Computed values

| Compound | Space group | System | Theory | Force from third-order IFCs as % of that from second-order IFCs at classical thermal displacements | Four-phonon share of heat-carrying phonon scattering in per cent | Percent of lattice heat conduction due to interband phonon tunneling |
|---|---|---|---|---|---|---|
| Ag2FeScO4 | P-3m1 | at 600 K | r2SCAN+U | 25 | 20 | 5 |
| BaUP2S8 | P4_2/mbc, #135 | T/K = 300 | r2SCAN+rVV10 | 17 | 7 | 8 |